First-principles data

As measured, CuSeO4 (phase not stated) has a formation enthalpy of -114.36 kcal/mol (298 K). When copper(II) selenate (CuSeO4) (space group Pnma, no. 62) is calculated with DFT-r2SCAN, the E_f is -0.69 eV per atom.
When TiAg4Al (space group Cmmm) is calculated with TM (remark: doubtful: it includes the strain energy of another functional's geometry), the E_f is -0.03 eV per atom.
In the lab, WSe2 (P63/mmc) shows a formation enthalpy of -190.2 kJ/mol (298.15 K, third-law evaluation of vapour pressures at 1173-1423 K, uncertainty 10 kJ/mol, Knudsen effusion). We ran PBE+D3 on 2H-tungsten diselenide and found that its E_f is -0.56 eV per atom.
We ran r²SCAN+D3(BJ) on HfTi5W2Zn4 (space group I4/mmm, no. 139) and found that its E_f is -0.19 eV per atom.
When CoPdNi2 (space group P3m1, no. 156) is calculated with DFT-HSE06 (remark: doubtful: it includes the strain energy of another functional's geometry), the E_f is -0.07 eV per atom.
We ran r²SCAN+rVV10 on silicon monoselenide (SiSe) (space group P21/c, no. 14) and found that its E_f is -0.33 eV per atom.
When Ca4InGa2 (space group R-3m, no. 166) is calculated with DFT-r2SCAN, the E_f is -0.42 eV per atom.
We ran DFT-r2SCAN on Sc2ZrZn (space group P4/mmm, no. 123) and found that its E_f is -0.19 eV per atom.